Simulation summary

| Compound | Space group | Method | Result |
|---|---|---|---|
| MnNi6Al | P4/mmm | DFT (r2SCAN) | resistivity–mean free path product along the worst axis 10.2 ×10⁻¹⁶ Ω m²; current spin polarization 50 % |
| Zr3Ir2CuZn2Al | Amm2 | DFT (r2SCAN) | resistivity–mean free path product along the worst axis 37.9 ×10⁻¹⁶ Ω m² |
| MgRhPt6 | P4/mmm | DFT (r2SCAN) | resistivity–mean free path product along the worst axis 7.59 ×10⁻¹⁶ Ω m²; current spin polarization 12 % |
| Nb3CSe3 | P21/m | DFT (r2SCAN) | resistivity–mean free path product along the worst axis 72.0 ×10⁻¹⁶ Ω m² |
| Li4MgPt2Zn | P-4m2 | DFT (r2SCAN) | resistivity–mean free path product along the worst axis 16.5 ×10⁻¹⁶ Ω m² |
| Ca2Mg3Ir2 | C2/m | DFT (r2SCAN) | resistivity–mean free path product along the worst axis 27.2 ×10⁻¹⁶ Ω m² |
| Mg2Ir3PtSn4 | P-4m2 | DFT (r2SCAN) | resistivity–mean free path product along the worst axis 30.3 ×10⁻¹⁶ Ω m² |
| LaPd2Bi2 | P4/nmm | r2SCAN+rVV10 | resistivity–mean free path product along the worst axis 30.0 ×10⁻¹⁶ Ω m² |